crystal, system, functional, remark, result
a-In0.1429Ga0.1429Zn0.1429O0.5714, "thallium incorporated on the indium site, averaged over sites", hybrid DFT (HSE06), this method missed its lab check; a learned potential made the glass, "vertical charge transition level above the VBM, charge -1 to 0 1.75 eV; vertical trap depth below the conduction band edge for q = -1 → 0 0.94 eV; vertical charge transition level above the VBM, charge -2 to -1 1.42 eV; vertical trap depth below the conduction band edge for q = -2 → -1 1.27 eV"
amorphous SiO2, "Mn on Si's site, mean over sites", hybrid DFT (HSE06), this method missed its lab check; a learned potential made the glass; HSE06 spreads holes too much in silica, "vertical charge transition level above the VBM, charge +1 to 0 2.69 eV; vertical trap depth below the conduction band edge for q = +1 → 0 4.80 eV; vertical charge transition level above the VBM, charge 0 to -1 4.94 eV; vertical trap depth below the conduction band edge for q = 0 → -1 2.55 eV; vertical charge transition level above the VBM, charge -1 to 0 1.96 eV; vertical trap depth below the conduction band edge for q = -1 → 0 5.53 eV"
a-Nb0.2857O0.7143, "chlorine interstitial, averaged over sites", hybrid DFT (HSE06), this method missed its lab check; a learned potential made the glass; often inside a band, "vertical charge transition level above the VBM, charge 0 to +1 -0.05 eV; vertical trap depth below the conduction band edge for q = 0 → +1 4.38 eV"
a-Al0.25Hf0.125O0.625, "silicon incorporated on the aluminum site, averaged over sites", hybrid DFT (HSE06), this method missed its lab check; a learned potential made the glass; only 2 of 6 sites gave a value, "vertical charge transition level above the VBM, charge 0 to -1 5.55 eV; vertical trap depth below the conduction band edge for q = 0 → -1 0.26 eV"
a-N0.5714Si0.4286, "cerium incorporated on the silicon site, averaged over sites", hybrid DFT (HSE06), this method missed its lab check in oxides; a learned potential made the glass; only 1 of 6 sites gave a value, "vertical charge transition level above the VBM, charge 0 to +1 0.08 eV; vertical trap depth below the conduction band edge for q = 0 → +1 4.35 eV"
a-Al0.4O0.6, "bromine interstitial, averaged over sites", hybrid DFT (HSE06), this method missed its lab check; a learned potential made the glass; often inside a band, "vertical charge transition level above the VBM, charge 0 to +1 -0.35 eV; vertical trap depth below the conduction band edge for q = 0 → +1 5.80 eV"
a-Ta0.2857O0.7143, "iron interstitial, averaged over sites", hybrid DFT (HSE06), this method missed its lab check; a learned potential made the glass, "vertical charge transition level above the VBM, charge +3 to +2 3.23 eV; vertical trap depth below the conduction band edge for q = +3 → +2 1.66 eV; vertical charge transition level above the VBM, charge +2 to +3 0.53 eV; vertical trap depth below the conduction band edge for q = +2 → +3 4.35 eV; vertical charge transition level above the VBM, charge +1 to +2 2.96 eV; vertical trap depth below the conduction band edge for q = +1 → +2 1.94 eV"
a-La0.2Al0.2O0.6, "titanium incorporated on the lanthanum site, averaged over sites", hybrid DFT (HSE06), this method missed its lab check; a learned potential made the glass, "vertical charge transition level above the VBM, charge +1 to 0 5.11 eV; vertical trap depth below the conduction band edge for q = +1 → 0 0.16 eV; vertical charge transition level above the VBM, charge 0 to +1 2.01 eV; vertical trap depth below the conduction band edge for q = 0 → +1 3.25 eV; vertical charge transition level above the VBM, charge -1 to 0 3.26 eV; vertical trap depth below the conduction band edge for q = -1 → 0 2.00 eV"